Task: estimate the r²SCAN result for Ta3MoCo2B4 (Pmm2).
Answer: cell volume V (10 atoms) 107.2 Å³ and volume per atom 10.72 Å³

Q: What does PBEsol give for Pb5SnS2Te4 (Pm)?
A: The cell volume (Z = 1) is 363.5 Å³.

Task: estimate the rVV10 result for cubic In2Au (Fm-3m, #225).
Answer: unit-cell volume (Z = 4) 310.0 Å³ and volume per atom 25.83 Å³

Q: What does r²SCAN give for monoclinic AgSc4 (C2/m, #12)?
A: The cell volume V (Z = 2) is 231.3 Å³.